First-principles data

ordered PdIn0.75Ga0.25 in R3 by r²SCAN -> energy above hull 20 meV/atom, cohesive energy 3.88 eV/atom, states at Fermi level 0.30 per eV per atom, unenhanced Sommerfeld coefficient 1.42 mJ/(mol K²), density 10.16 g/cm³
SrLaMg4 in F-43m by r²SCAN -> energy above hull 17 meV/atom, cohesive energy 2.21 eV/atom, states at Fermi level 0.60 per eV per atom, unenhanced Sommerfeld coefficient 8.52 mJ/(mol K²), density 3.01 g/cm³
Gd5Sn3O in P6_3/mcm by r²SCAN -> energy above hull 47 meV/atom, cohesive energy 4.99 eV/atom, states at Fermi level 0.32 per eV per atom, unenhanced Sommerfeld coefficient 6.84 mJ/(mol K²), density 8.52 g/cm³, formation energy with spin-orbit coupling -1.357 eV/atom
LaMgRh2Ga2 in P-3m1 by r²SCAN -> energy above hull 1 meV/atom, cohesive energy 4.47 eV/atom, states at Fermi level 0.38 per eV per atom, unenhanced Sommerfeld coefficient 5.40 mJ/(mol K²), density 7.39 g/cm³
CrRhSnO6 in P4_2nm by r²SCAN -> energy above hull 71 meV/atom, cohesive energy 4.85 eV/atom, states at Fermi level 0.08 per eV per atom, unenhanced Sommerfeld coefficient 1.62 mJ/(mol K²), density 6.39 g/cm³, formation energy with spin-orbit coupling -1.598 eV/atom
CrRh2Pt in I-4m2 by r²SCAN -> energy above hull 44 meV/atom, cohesive energy 5.21 eV/atom, states at Fermi level 1.25 per eV per atom, unenhanced Sommerfeld coefficient 11.76 mJ/(mol K²), density 13.43 g/cm³, formation energy with spin-orbit coupling -0.196 eV/atom
Fe3CoPt12 in P4/mmm by r²SCAN -> energy above hull 0.0 meV/atom, cohesive energy 5.69 eV/atom, states at Fermi level 0.75 per eV per atom, unenhanced Sommerfeld coefficient 28.2 mJ/(mol K²), density 18.25 g/cm³, formation energy with spin-orbit coupling -0.239 eV/atom
Co21Ge2B6 in Fm-3m by r²SCAN -> energy above hull 27 meV/atom, cohesive energy 5.08 eV/atom, states at Fermi level 0.78 per eV per atom, unenhanced Sommerfeld coefficient 53.4 mJ/(mol K²), density 8.59 g/cm³
FeNi3B2 in Fmm2 by r²SCAN -> energy above hull 49 meV/atom, cohesive energy 5.40 eV/atom, states at Fermi level 0.60 per eV per atom, unenhanced Sommerfeld coefficient 8.46 mJ/(mol K²), density 8.04 g/cm³
ordered W0.5Mo0.5 in Cmmm by r²SCAN -> energy above hull 7 meV/atom, cohesive energy 6.80 eV/atom, states at Fermi level 0.46 per eV per atom, unenhanced Sommerfeld coefficient 1.08 mJ/(mol K²), density 14.72 g/cm³, formation energy with spin-orbit coupling 0.006 eV/atom
Nb2Mo8Ga in C2/m by r²SCAN -> energy above hull 96 meV/atom, cohesive energy 5.56 eV/atom, states at Fermi level 0.64 per eV per atom, unenhanced Sommerfeld coefficient 16.7 mJ/(mol K²), density 9.69 g/cm³
Hf4BiSbAs2 in P-6m2 by r²SCAN -> energy above hull 0.0 meV/atom, cohesive energy 5.33 eV/atom, states at Fermi level 0.24 per eV per atom, unenhanced Sommerfeld coefficient 4.48 mJ/(mol K²), density 11.26 g/cm³, formation energy with spin-orbit coupling -0.821 eV/atom
TiPdPtAu in I-4m2 by r²SCAN -> energy above hull 6 meV/atom, cohesive energy 5.15 eV/atom, states at Fermi level 0.36 per eV per atom, unenhanced Sommerfeld coefficient 3.44 mJ/(mol K²), density 14.64 g/cm³, formation energy with spin-orbit coupling -0.681 eV/atom
Ho5CoSb2 in Pnma by r²SCAN+rVV10 -> energy above hull 0.0 meV/atom, states at Fermi level 0.55 per eV per atom, unenhanced Sommerfeld coefficient 10.24 mJ/(mol K²), density 9.24 g/cm³, net moment without 4f moments 0.20 μB per formula unit
LaCoGa4 in Pmma by r²SCAN -> energy above hull 42 meV/atom, cohesive energy 3.81 eV/atom, states at Fermi level 0.24 per eV per atom, unenhanced Sommerfeld coefficient 3.36 mJ/(mol K²), density 7.38 g/cm³
NiMnFeS3 in P2_1/m by r²SCAN+rVV10 -> energy above hull 141 meV/atom, cohesive energy 4.33 eV/atom, states at Fermi level 0.12 per eV per atom, unenhanced Sommerfeld coefficient 1.68 mJ/(mol K²), density 4.24 g/cm³